DFT results

With PBE+D3, we obtain for rock-salt InAs (Fm-3m) a cell volume of 186.8 Å³, a number of formula units Z of 4 and a volume per atom of 23.35 Å³.